* β-gallium(III) oxide (No. 12), Ga–Zn complex (Gaᵢ–Zn_Ga): hybrid DFT (HSE06) (remark: at or just beyond a band edge in HSE06) (2+/0) level relative to the valence band maximum 4.30 eV, (2+/0) level's depth below the conduction band minimum -0.12 eV
* chalcopyrite silver indium telluride, F replacing Te (F_Te): hybrid DFT (HSE06) (+/-) level relative to the valence band maximum 0.85 eV, (+/-) level's depth below the conduction band minimum 0.14 eV
* zircon-type hafnium orthosilicate, Y–La complex (Y_Hf–La_Hf): DFT (r2SCAN) (0/-) level relative to the valence band maximum 0.10 eV, (-/2-) level relative to the valence band maximum 0.49 eV
* erbium hafnium sulfide Er₂HfS₅ (No. 62), Mg replacing Er (Mg_Er): r2SCAN with HSE06 band edges (remark: further charges may be stable; 4f levels left out) (0/-) level relative to the valence band maximum 0.07 eV, (0/-) level's depth below the conduction band minimum 2.00 eV
* olivine-type magnesium thioaluminate, Al-on-S antisite defect (Al_S), site 4c at 0.07 0.25 0.77: r2SCAN with HSE06 band edges (remark: further charges may be stable) (3+/2+) level relative to the valence band maximum 1.86 eV, (3+/2+) level's depth below the conduction band minimum 2.20 eV, (2+/+) level relative to the valence band maximum 2.07 eV, (2+/+) level's depth below the conduction band minimum 1.99 eV, (+/0) level relative to the valence band maximum 2.87 eV, (+/0) level's depth below the conduction band minimum 1.19 eV
* bismuth cobalt selenide BiCoSe (No. 198), As replacing Se (As_Se): r2SCAN with HSE06 band edges (0/-) level relative to the valence band maximum 0.01 eV, (0/-) level's depth below the conduction band minimum 0.82 eV
* magnesium sulphide (No. 160), Li interstitial (Liᵢ): hybrid DFT (HSE06) (+/0) level relative to the valence band maximum 4.43 eV, (+/0) level's depth below the conduction band minimum 0.10 eV
* InP₃Rb₆S₁₄ (No. 15), As replacing S (As_S), site 8f at 0.13 0.39 0.24: r2SCAN+rVV10 with HSE06 band edges (+/0) level relative to the valence band maximum 0.67 eV, (+/0) level's depth below the conduction band minimum 2.39 eV, (0/-) level relative to the valence band maximum 1.80 eV, (0/-) level's depth below the conduction band minimum 1.26 eV
* rock-salt magnesia, H–B complex (Hᵢ–B_Mg): hybrid DFT (HSE06) (2+/0) level relative to the valence band maximum 3.32 eV, (2+/0) level's depth below the conduction band minimum 3.22 eV
* scheelite LuNbO4 (I41/a), Lu vacancy: r2SCAN with HSE06 band edges (remark: further charges may be stable) (-/3-) level relative to the valence band maximum 1.27 eV, (-/3-) level's depth below the conduction band minimum 4.08 eV
* monoclinic zirconium dioxide (No. 14), Sc replacing Zr (Sc_Zr): PBE0 (0/-) level relative to the valence band maximum 0.97 eV
* beta-silicon nitride, Au replacing Si (Au_Si): r2SCAN with HSE06 band edges (+/0) level relative to the valence band maximum 0.68 eV, (+/0) level's depth below the conduction band minimum 5.09 eV, (0/-) level relative to the valence band maximum 1.57 eV, (0/-) level's depth below the conduction band minimum 4.20 eV, (-/2-) level relative to the valence band maximum 2.61 eV, (-/2-) level's depth below the conduction band minimum 3.16 eV
* silver metaborate (No. 9), Si replacing B (Si_B): r2SCAN with HSE06 band edges (+/0) level relative to the valence band maximum 0.74 eV, (+/0) level's depth below the conduction band minimum 2.04 eV, (0/-) level relative to the valence band maximum 1.19 eV, (0/-) level's depth below the conduction band minimum 1.58 eV
* CdZn3O4 (Pmn21), Al on Zn's site, site 2a at 0 0.82 0.5: r2SCAN with HSE06 band edges (remark: further charges may be stable) (+/0) level relative to the valence band maximum 1.96 eV, (+/0) level's depth below the conduction band minimum 0.02 eV
* α-quartz SiO2 (P3221), C on O's site next to Ga on Si's site: hybrid DFT (HSE06) (remark: C_O–Ga_Si can rearrange into a lower defect) (0/-) level relative to the valence band maximum 4.21 eV, (0/-) level's depth below the conduction band minimum 3.58 eV, (-/2-) level relative to the valence band maximum 5.94 eV, (-/2-) level's depth below the conduction band minimum 1.84 eV
* zinc beryllium selenide ZnBeSe₂ (No. 122), Se vacancy (V_Se): DD-RSH-CAM (remark: further charges may be stable) (2+/0) level relative to the valence band maximum 1.75 eV, (2+/0) level's depth below the conduction band minimum 2.29 eV, (0/2-) level relative to the valence band maximum 3.50 eV, (0/2-) level's depth below the conduction band minimum 0.54 eV
* silver cadmium aluminum oxide AgCd₂AlO₄ (No. 121), Sr replacing Ag (Sr_Ag): r2SCAN with HSE06 band edges (+/0) level relative to the valence band maximum 1.34 eV, (+/0) level's depth below the conduction band minimum 0.02 eV
* ordered inverse spinel zinc orthotitanate, F replacing O (F_O), site 8d at 0.02 0.26 0.25: r2SCAN with HSE06 band edges (remark: further charges may be stable) (+/0) level relative to the valence band maximum 3.54 eV, (+/0) level's depth below the conduction band minimum 0.62 eV
* rutile stannic oxide, tin–oxygen divacancy (V_Sn–V_O): PBE0 (remark: the host may rearrange around v_O–v_Sn(+1); v_O–v_Sn can rearrange into a lower defect) (+/-) level relative to the valence band maximum 2.03 eV
* o-hafnia (No. 29), Zr replacing Hf (Zr_Hf): hybrid DFT (HSE06) (0/-) level relative to the valence band maximum 5.67 eV, (0/-) level's depth below the conduction band minimum 0.41 eV
* Zn2SnO4 (Cmmm), Cl on O's site, site 4g at 0.25 0 0: r2SCAN with HSE06 band edges (remark: further charges may be stable) (+/0) level relative to the valence band maximum 2.47 eV, (+/0) level's depth below the conduction band minimum 0.01 eV
* magnesium zinc selenide Mg₄ZnSe₅ (No. 160), Se-on-Zn antisite defect (Se_Zn): hybrid DFT (HSE06) (-/2-) level relative to the valence band maximum 2.48 eV, (-/2-) level's depth below the conduction band minimum 0.57 eV
* Ag₃Ge₃P₆Sn₂ (No. 217), Ag vacancy (V_Ag): DD-RSH-CAM (0/-) level relative to the valence band maximum 0.02 eV, (0/-) level's depth below the conduction band minimum 0.38 eV
* FSSr (No. 64), F vacancy (V_F): r2SCAN with HSE06 band edges (+/-) level relative to the valence band maximum 0.44 eV, (+/-) level's depth below the conduction band minimum 2.29 eV, (-/2-) level relative to the valence band maximum 2.08 eV, (-/2-) level's depth below the conduction band minimum 0.64 eV, (2-/3-) level relative to the valence band maximum 2.40 eV, (2-/3-) level's depth below the conduction band minimum 0.32 eV